Computed values

PBEsol+DMFT run on tetragonal Co4NbTi5(110) surface [P4/mmm], 4.2 Å film finished: Sommerfeld coefficient = 40.57 mJ/(mol K²)
r2SCAN run on trigonal Bi2PdPt [P-3m1] finished: energy above hull (E_hull) = 0.0 meV per atom, cohesive energy Ec = 3.88 eV atom⁻¹, density of states at the Fermi energy = 0.50 per eV per atom, band-structure Sommerfeld coefficient γ_band = 4.76 mJ/(mol K²), mass density = 13.08 g/cm³, formation energy E_f calculated with spin–orbit coupling (SOC) = -0.206 eV atom⁻¹